{"compound": "orthorhombic dimolybdenum pentoxide", "space_group": "Fddd", "method": "r2SCAN+U", "cell volume [Å³]": 1690, "number of formula units Z": 16, "volume per atom [Å³]": 15.09}
{"compound": "Y9In3N2", "space_group": "P-3m1", "method": "r2SCAN+rVV10", "volume of the conventional unit cell (Z = 1) [Å³]": 337.0}
{"compound": "YCuSe2", "space_group": "C2/m", "method": "DFT (PBEsol)", "volume of the conventional unit cell (16 atoms) [Å³]": 355.1, "volume per atom [Å³]": 22.19}
{"compound": "rhombohedral copper indium oxide", "space_group": "R3m", "method": "DFT (PBE)", "cell volume (hexagonal axes, 12 atoms) [Å³]": 171.7}
{"compound": "Ba5In2Se8", "space_group": "Fmm2", "method": "r2SCAN meta-GGA", "volume of the conventional unit cell (Z = 4) [Å³]": 2093, "volume per atom [Å³]": 34.88}
{"compound": "AgInCl4", "space_group": "I-4", "method": "DFT (PBEsol)", "volume of the unit cell (Z = 2) [Å³]": 364.2, "volume per atom [Å³]": 30.35}
{"compound": "rhombohedral zinc carbodiimide", "space_group": "R-3m", "method": "BEEF-vdW", "conventional cell volume (hexagonal axes) [Å³]": 134.2, "number of atoms in the cell": 12}
{"compound": "Ga2SnSi3O11", "space_group": "P1", "method": "HSE06+D3(BJ)", "unit cell volume (17 atoms) [Å³]": 229.1, "volume per atom [Å³]": 13.48}
{"compound": "tetragonal LiPSe4Zn", "space_group": "I-4", "method": "DFT-LDA", "unit cell volume (14 atoms) [Å³]": 323.2}
{"compound": "monoclinic Ge4Ir3Pt", "space_group": "Pm", "method": "r2SCAN meta-GGA", "volume of the unit cell [Å³]": 126.2, "number of formula units Z": 1}
{"compound": "cubic CaCd3", "space_group": "Pm-3m", "method": "PET-OMat-S (machine-learned potential)", "conventional cell volume [Å³]": 102.9, "number of atoms in the cell": 4}
{"compound": "Cd3BeO4", "space_group": "Pmn21", "method": "HSE06 hybrid DFT", "unit cell volume [Å³]": 210.7, "number of atoms in the cell": 16, "volume per atom [Å³]": 13.17}
{"compound": "monoclinic manganous chloride", "space_group": "C2/m", "method": "DFT-LDA", "unit cell volume (6 atoms) [Å³]": 123.1}
{"compound": "tetragonal N4Na2PV", "space_group": "I-4", "method": "r2SCAN meta-GGA", "unit-cell volume (16 atoms) [Å³]": 197.8, "volume per atom [Å³]": 12.36}
{"compound": "face-centered cubic elemental ruthenium", "method": "DFT (PBEsol)", "unit cell volume (4 atoms) [Å³]": 53.54}
{"compound": "rock salt cadmium monosulfide", "method": "DFT (PBE)", "cell volume [Å³]": 166.4, "number of atoms in the cell": 8, "volume per atom [Å³]": 20.80}
{"compound": "rhombohedral IrLuO6Sr3", "space_group": "R-3c", "method": "r2SCAN meta-GGA", "unit cell volume (hexagonal axes, 66 atoms) [Å³]": 933.2}
{"compound": "tetragonal Pd3Sc2Sm", "space_group": "P4/mmm", "method": "MACE-MPA-0 (machine-learned potential)", "unit cell volume (6 atoms) [Å³]": 118.0, "volume per atom [Å³]": 19.67}
{"compound": "Hg2Zn2S3Se", "space_group": "P3m1", "method": "revPBE+D3(BJ)", "conventional cell volume (8 atoms) [Å³]": 183.8}
{"compound": "CoHfSnO6", "space_group": "P6322", "method": "r2SCAN+U+rVV10", "unit-cell volume (Z = 2) [Å³]": 198.9, "volume per atom [Å³]": 11.05}
{"compound": "Ni2AuIn", "space_group": "P4/mmm", "method": "DFT (PBEsol)", "cell volume V [Å³]": 56.84, "number of atoms in the cell": 4}
{"compound": "tetragonal AgAl3P2Te2", "space_group": "P-4m2", "method": "DFT (PBEsol)", "unit cell volume [Å³]": 198.6, "number of formula units Z": 1}
{"compound": "RbKCuVSe4", "space_group": "C2/c", "method": "r2SCAN+rVV10", "volume of the conventional unit cell (Z = 4) [Å³]": 886.1}
{"compound": "monoclinic Mo3NbSe6Te2", "space_group": "Cm", "method": "rev-vdW-DF2", "unit cell volume [Å³]": 530.2, "number of atoms in the cell": 24}